Y2Ni15Ga2 (R-3m, #166); r²SCAN; volume 12.6 Å3/atom
LiOsO4 (P2/c, #13); r²SCAN; interband ε2 at 0.5 eV 17; interband ε2 at 0.75 eV 9.0; interband ε2 at 1 eV 5.6; interband ε2 at 1.25 eV 3.6; interband ε2 at 1.5 eV 1.3; interband ε2 at 2 eV 0.07
LuBi2O4I (P4/mmm), electrons; HSE06 with spin–orbit coupling; peak thermoelectric power factor per relaxation time at 300 K 2.2 ×10¹⁰ W/(m K² s); peak thermoelectric power factor per relaxation time at 600 K 5.9 ×10¹⁰ W/(m K² s); peak thermoelectric power factor per relaxation time at 900 K 9.7 ×10¹⁰ W/(m K² s)
Bi2(SeO3)2(SeO4) (C2/c, #15), (100) slab, outermost layer O, subsurface O and Bi; r²SCAN; calculated surface gap 4.06 eV